DFT results

compound & symmetry & functional & result \\
\hline
Cu$_2$Rb$_2$S$_4$Ti & P4$_2$/mcm, #132 & PBE0 & volume of the unit cell 424.4 Å³; number of formula units Z 2; volume per atom 23.58 Å³ \\
BaAl2B2O7 & Cmcm & r²SCAN & unit cell volume 572.4 Å³; number of formula units Z 4 \\
CsBrF2 & P63/mmc & BEEF-vdW & unit-cell volume 270.8 Å³; number of formula units Z 2 \\
F$_2$OU & Cmcm, #63 & r²SCAN & unit cell volume (16 atoms) 197.8 Å³; volume per atom 12.36 Å³ \\
antimony telluride & I4$_1$md, #109 & GGA-PBEsol & cell volume (20 atoms) 670.3 Å³ \\
CrHO$_2$ & Pnma, #62 & GGA-PBE & unit cell volume (Z = 4) 133.4 Å³ \\
PbTa$_5$ & Cmmm, #65 & HSE & unit cell volume 225.3 Å³; number of formula units Z 2 \\
Ni9GeIr4Te25 & P3 & r²SCAN & conventional cell volume (Z = 1) 945.8 Å³ \\
BaGeK$_2$SSe$_3$ & P1, #1 & r²SCAN & volume of the unit cell 241.3 Å³; number of formula units Z 1 \\
HIN$_2$Sr$_4$ & R$\bar{3}$m, #166 & GGA-PBEsol & volume of the conventional unit cell (hexagonal axes, 24 atoms) 541.6 Å³ \\
Mg2GaSi & Amm2 & GGA-PBEsol & conventional cell volume (8 atoms) 152.4 Å³; volume per atom 19.06 Å³ \\
Cd5S4Se & Cm & PET-OMat-S (machine-learned potential) & conventional cell volume (20 atoms) 537.1 Å³ \\